Q: What does r²SCAN+rVV10 give for Rh3Ga5 intermetallic [P-1, #2]?
A: The volume of the conventional unit cell (16 atoms) is 236.8 Å³.

Q: What does MACE-MPA-0+D3(BJ) (machine-learned potential) give for ordered AlP0.25As0.75 [Cm, #8]?
A: The volume of the conventional unit cell (16 atoms) is 355.1 Å³ and the volume per atom is 22.19 Å³.